Calculated properties

When Li on the Ca site in CaGeO3 (calcium metagermanate) (space group P-1) (site multiplicity 2, Wyckoff letter i, coordinates 0.28, 0.89, 0.87) is calculated with r2SCAN with HSE06 band edges, the transition level above valence band (0/-1) is 1.68 eV and the transition level below conduction band (0/-1) is 3.54 eV. When a Pt-site vacancy in Mg2O8Pt3 (space group C2/m) (crystallographic site 2a located at 0, 0, 0) is calculated with HSE06 (remark: further charges may be stable), the transition level above valence band (0/-1) is 0.69 eV, the transition level below conduction band (0/-1) is 2.35 eV, the transition level above valence band (-1/-2) is 0.85 eV, the transition level below conduction band (-1/-2) is 2.19 eV, the transition level above valence band (-2/-3) is 2.32 eV and the transition level below conduction band (-2/-3) is 0.72 eV. When Cl on O's site in Sn(IO3)4 (space group P-1) (site 2i at 0.27 0.14 0.55) is calculated with r2SCAN+rVV10 with HSE06 band edges, the transition level above valence band (+1/-1) is 2.57 eV and the transition level below conduction band (+1/-1) is 1.64 eV. When Cl on O's site in brannerite-type MgV2O6 (space group C2/m) (site 4i at 0.35 0 0.89) is calculated with r2SCAN with HSE06 band edges, the transition level above valence band (+1/0) is 2.65 eV and the transition level below conduction band (+1/0) is 1.50 eV. We ran HSE06 on antisite Tb on the Cs sublattice in CsSe3TbZn (space group Cmcm) (remark: 4f levels left out) and found that its transition level above valence band (+2/+1) is 2.16 eV, its transition level below conduction band (+2/+1) is 0.83 eV, its transition level above valence band (+1/0) is 2.25 eV, its transition level below conduction band (+1/0) is 0.74 eV, its transition level above valence band (0/-1) is 2.59 eV and its transition level below conduction band (0/-1) is 0.39 eV. We ran r2SCAN with HSE06 band edges on Ca on the La site in LaMg2N4Nb (space group Pmn21) (remark: further charges may be stable) and found that its transition level above valence band (0/-1) is 0.40 eV and its transition level below conduction band (0/-1) is 3.10 eV. We ran DD-RSH-CAM on antisite O on the N sublattice in N2O3Ti3 (space group Cmcm) (remark: further charges may be stable) and found that its transition level above valence band (+1/0) is 3.23 eV and its transition level below conduction band (+1/0) is 0.01 eV. We ran PBE0 on a vacancy of In next to interstitial F in bixbyite In2O3 (space group Ia-3) (remark: v_In–F_i(0) can rearrange into a lower defect; the host may rearrange around v_In–F_i(0); v_In–F_i(-2) can rearrange into a lower defect; the host may rearrange around v_In–F_i(-2); v_In–F_i can rearrange into a lower defect) and found that its transition level above valence band (0/-2) is 2.28 eV. We ran HSE06 on interstitial Y in M'-YTaO4 (space group P2/c) and found that its transition level above valence band (+3/+2) is 3.75 eV and its transition level below conduction band (+3/+2) is 1.92 eV. We ran PBE0 on Mg on the Hf site paired with Ta on the Hf site in o-hafnium oxide (space group Pca21) and found that its transition level above valence band (-1/-2) is 5.40 eV. We ran HSE06 on F on the Se site in HfSe3Tl2 (space group P21/m) (2e (0.13, 0.25, 0.69)) and found that its transition level above valence band (+1/0) is 1.01 eV and its transition level below conduction band (+1/0) is 0.01 eV. We ran DD-RSH-CAM on Li on Sr's site in Sr3B2S6 (space group C2/c) (site 4e at 0 0.02 0.25) and found that its transition level above valence band (+1/-1) is 1.11 eV and its transition level below conduction band (+1/-1) is 3.12 eV. When interstitial H in Bi2O6ZnZr (space group R3) is calculated with HSE06, the transition level above valence band (+1/-1) is 3.16 eV and the transition level below conduction band (+1/-1) is 1.10 eV. We ran HSE06 on Pt on the Si site in SiO2 glass (⟨…⟩ over sites) (remark: this method failed its lab check; a learned potential made the glass; HSE06 spreads holes too much in silica) and found that its transition level above valence band (+1/0) is 1.14 eV, its transition level below conduction band (+1/0) is 6.36 eV, its transition level above valence band (0/-1) is 3.50 eV, its transition level below conduction band (0/-1) is 3.99 eV, its transition level above valence band (-1/-2) is 5.22 eV and its transition level below conduction band (-1/-2) is 2.28 eV. We ran PBE0 on Ge on the Si site paired with Ti on the Si site in β-silicon nitride and found that its transition level above valence band (0/-1) is 4.00 eV. We ran r2SCAN on interstitial H in Al2HfO5 glass (⟨…⟩ over sites) (remark: the same calculation in HSE06 failed its lab check; a learned potential made the glass) and found that its transition level above valence band (+1/0) is 4.32 eV, its transition level above valence band (0/-1) is 1.82 eV and its transition level above valence band (+1/-1) is 3.07 eV. When Li on the Ca site in Ruddlesden-Popper Ca3O7Ti2 (8b position, fractional coordinates 0.19, 0.24, 0.08) is calculated with DD-RSH-CAM, the transition level above valence band (+1/-1) is 1.87 eV and the transition level below conduction band (+1/-1) is 3.42 eV. When Se on F's site in LaSeF (space group P63/mmc) is calculated with DD-RSH-CAM, the transition level above valence band (+3/+2) is 0.74 eV, the transition level below conduction band (+3/+2) is 2.32 eV, the transition level above valence band (+2/+1) is 0.78 eV, the transition level below conduction band (+2/+1) is 2.28 eV, the transition level above valence band (+1/-1) is 1.88 eV and the transition level below conduction band (+1/-1) is 1.18 eV. We ran r2SCAN with HSE06 band edges on antisite Sr on the Mg sublattice in Mg3N4SrTi (space group I41/a) (crystallographic site 16f, atomic coordinates (0.02, 0.41, 0.06)) and found that its transition level above valence band (+1/0) is 0.39 eV, its transition level below conduction band (+1/0) is 3.20 eV, its transition level above valence band (0/-1) is 3.43 eV and its transition level below conduction band (0/-1) is 0.17 eV. When Sc on the Si site paired with Sc on the Si site in 4H-silicon carbide is calculated with r2SCAN, the transition level above valence band (0/-1) is 0.28 eV and the transition level above valence band (-1/-2) is 0.64 eV. We ran r2SCAN with HSE06 band edges on N on the O site in Al10O16Zn (space group R3m) (9b position, fractional coordinates 0.15, 0.85, 0.27) (remark: further charges may be stable) and found that its transition level above valence band (0/-1) is 2.04 eV and its transition level below conduction band (0/-1) is 4.37 eV. We ran r2SCAN+rVV10 with HSE06 band edges on a Ge-site vacancy in GeS2 (germanium disulfide) (space group P42/nmc) and found that its transition level above valence band (+1/0) is 0.40 eV, its transition level below conduction band (+1/0) is 1.86 eV, its transition level above valence band (0/-1) is 1.41 eV, its transition level below conduction band (0/-1) is 0.86 eV, its transition level above valence band (-1/-2) is 1.55 eV and its transition level below conduction band (-1/-2) is 0.71 eV. When Cd on Ge's site in stannite Ag2CdGeSe4 (space group I-42m) is calculated with r2SCAN+rVV10 with HSE06 band edges, the transition level above valence band (0/-1) is 0.41 eV, the transition level below conduction band (0/-1) is 0.47 eV, the transition level above valence band (-1/-2) is 0.82 eV and the transition level below conduction band (-1/-2) is 0.06 eV. When F on the O site in ScOCl (scandium oxychloride) (space group Pmmn) is calculated with HSE06 (remark: further charges may be stable), the transition level above valence band (+1/-1) is 5.22 eV and the transition level below conduction band (+1/-1) is 0.78 eV.